Computed values

r2SCAN+U gives Ti₂V₄O₉ (P3̄c1) a largest atomic moment of 1.85 μB, a magnetisation of 0.00 T and a lead of parallel spins over the best other order of -83 meV per magnetic atom. DFT-r2SCAN gives amorphous Si₀.₇₈B₀.₂₂O₀.₆₁₅N₀.₈₅ (remark: a learned potential made the glass) a static dielectric constant of 5.797. DFT-r2SCAN gives a neutral Zn vacancy defect (VZn) in ordered Mg₀.₇₅Zn₀.₂₅S (Pmn2₁) a change of the net moment by a vacancy of 0.00 μB. DFT-r2SCAN gives Sr₂InRh₃O₈ (R3m) (at T = 300 K) a median free path (heat carriers) of 6.8 nm, a median speed (heat carriers) of 2.8 km/s and a median lifetime (heat carriers) of 2.5 ps. DFT-r2SCAN gives Mg2Al3Ge (R-3m) a mean Bader basin volume (Mg) of 7.1 Å³, a mean Bader basin volume (Al) of 21.3 Å³ and a mean Bader basin volume (Ge) of 31.5 Å³. DFT-HSE06 predicts that ordered Rb₀.₅Li₀.₅CuCl₂ (I222) has a calculated band gap of 3.73 eV. DFT-r2SCAN gives SrFeOS (P21/m) an energy of formation of -1.73 eV/atom. DFT-r2SCAN predicts that Y₂MgPt₄Ge₃ (P4̄m2) has an interband ε2 (0.5 eV) of 74, an interband ε2 (0.75 eV) of 41, an interband ε2 (1 eV) of 24, an interband ε2 (1.25 eV) of 19, an interband ε2 (1.5 eV) of 14 and an interband ε2 (2 eV) of 10. DFT-r2SCAN predicts that VNiSb₂ (Pnma) has an electrons per atom (filled shells, V 3d) of 4.0, a band centre from the Fermi level (filled shells, V 3d) of -1.59 eV, an electrons per atom (filled shells, Ni 3d) of 9.0, a band centre from the Fermi level (filled shells, Ni 3d) of -2.14 eV, an electrons per atom (filled shells, Sb 5s) of 1.7 and a band centre from the Fermi level (filled shells, Sb 5s) of -9.94 eV. SOGGA11 gives Zr₂AuIn₃ (R3̄m) an energy of formation of -0.26 eV/atom. r2SCAN+rVV10 gives Sb₂TeS₂ (R3m) a bulk over shear modulus of 1.77, a longitudinal sound speed of 3.45 km/s, a transverse sound speed of 1.96 km/s, a mean sound speed of 2.18 km/s, a Debye temperature of 216 K and a minimum lattice thermal conductivity of 0.46 W/(m K). DFT-r2SCAN gives NiRh₃Ir₃ (P6₃/m) an electrons per atom (filled shells, Ni 3d) of 8.7, a band centre from the Fermi level (filled shells, Ni 3d) of -2.15 eV, an electrons per atom (filled shells, Rh 4d) of 8.2, a band centre from the Fermi level (filled shells, Rh 4d) of -3.34 eV, an electrons per atom (filled shells, Ir 5d) of 7.8 and a band centre from the Fermi level (filled shells, Ir 5d) of -3.88 eV. DFT-r2SCAN gives TiVCu (P4/nmm) a net moment of 0.00 μB/atom. DFT-r2SCAN gives Sr₆La₃Cu₃Ti₃O₂₀ (Cm) an energy above hull of 15 meV/atom, a cohesive energy of 5.94 eV/atom and a density of 5.81 g/cm³. DFT-r2SCAN gives CuPtO₂ (Pmna) a rms displacement at 298 K (Cu, a) of 0.064 Å, a rms displacement at 298 K (Cu, b) of 0.084 Å, a rms displacement at 298 K (Cu, c) of 0.084 Å, a rms displacement at 298 K (Pt, a) of 0.055 Å, a rms displacement at 298 K (Pt, b) of 0.065 Å and a rms displacement at 298 K (Pt, c) of 0.063 Å. DFT-r2SCAN predicts that chalcopyrite BeSnP₂ has a band gap's slope at 300 K (by thermal expansion) of 0.02 meV/K, a band gap's zero point shift (by thermal expansion) of 13 meV and a band gap's shift at 300 K (by thermal expansion) of 14 meV.